Computed values

ferroelectric orthorhombic HfO2, (La_Hf–Ta_Hf) defect complex
functional: DFT-HSE06
remark: some electrons of La_Hf–Ta_Hf(-4) may be the host's own; La_Hf–Ta_Hf(-4) may not be converged
transition level ε(3-/4-) measured from the VBM: 5.48 eV
transition level ε(3-/4-) measured down from the CBM: 0.60 eV

BaHfF6 (space group Cmme), Al_Hf
functional: DD-RSH-CAM
remark: further charges may be stable
transition level ε(0/-) measured from the VBM: 4.84 eV
transition level ε(0/-) measured down from the CBM: 8.42 eV

non-crystalline O60La40, Ca_La, mean over sites
functional: DFT-r2SCAN
remark: the same calculation in HSE06 failed its lab check; a learned potential made the glass
transition level ε(0/-) measured from the VBM: 0.14 eV

Mg6SeS5 (space group C2/m), S_i
functional: DFT-HSE06
remark: further charges may be stable
transition level ε(0/2-) measured from the VBM: 3.49 eV
transition level ε(0/2-) measured down from the CBM: 0.05 eV

corundum-type Mg4Ta2O9 (space group P-3c1), Mg_Ta
functional: r2SCAN with HSE06 band edges
remark: further charges may be stable
transition level ε(2+/+) measured from the VBM: 0.69 eV
transition level ε(2+/+) measured down from the CBM: 5.26 eV
transition level ε(+/0) measured from the VBM: 0.99 eV
transition level ε(+/0) measured down from the CBM: 4.96 eV
transition level ε(2-/3-) measured from the VBM: 3.08 eV
transition level ε(2-/3-) measured down from the CBM: 2.87 eV

Cu10Te4S13 (space group Cm), Nb on Te's site, site 2a at 0.7 0 0.47
functional: r2SCAN with HSE06 band edges
remark: further charges may be stable
transition level ε(+/0) measured from the VBM: 1.11 eV
transition level ε(+/0) measured down from the CBM: 0.14 eV

SbPS4 (space group P-1), V_S, site 2i at 0.2 0.87 0.75
functional: DFT-HSE06
remark: further charges may be stable
transition level ε(2+/0) measured from the VBM: 0.59 eV
transition level ε(2+/0) measured down from the CBM: 2.15 eV
transition level ε(0/-) measured from the VBM: 2.26 eV
transition level ε(0/-) measured down from the CBM: 0.48 eV
transition level ε(-/2-) measured from the VBM: 2.63 eV
transition level ε(-/2-) measured down from the CBM: 0.12 eV

C28H16Cu2FeN12 (space group P-1), V_H, site 2i at 0.17 0.49 0.91
functional: r2SCAN+rVV10 with HSE06 band edges
transition level ε(+/0) measured from the VBM: 0.02 eV
transition level ε(+/0) measured down from the CBM: 2.70 eV
transition level ε(0/-) measured from the VBM: 1.67 eV
transition level ε(0/-) measured down from the CBM: 1.05 eV